Calculated properties

Sr₂Ag₄ZnIn₃ (P4̄m2) by DFT-r2SCAN => width of hyperbolic range 0.00 eV, mean interband ε2 from 800 to 2500 nm 34
BaAu₄Bi₄ (P4₂/nmc) by r2SCAN+rVV10 => width of hyperbolic range 0.00 eV, mean interband ε2 from 800 to 2500 nm 37
Y2Pd2Sn (Immm) by DFT-r2SCAN => width of hyperbolic range 0.09 eV, mean interband ε2 from 800 to 2500 nm 30
ZnHf₄N₃ (P6₃/mmc) by DFT-r2SCAN => width of hyperbolic range 0.00 eV, mean interband ε2 from 800 to 2500 nm 47